Calculated properties

CuMgBeAlS4 [Pc] / DFT-r2SCAN / Fröhlich α_e 0.54 / large-polaron binding energy E_p (electrons) 31.1 meV / electron large-polaron effective mass 0.329 mₑ / hole Fröhlich coupling constant α 1.47 / E_b of the large hole polaron 86.3 meV
Zn4Li2O5 [I-4] / DFT-r2SCAN / Fröhlich α_e 1.20 / large-polaron binding energy E_p (electrons) 83.2 meV / electron large-polaron effective mass 0.395 mₑ / hole Fröhlich coupling constant α 2.92 / E_b of the large hole polaron 206.8 meV / phonon-renormalized hole mass (Fröhlich polaron) 4.040 mₑ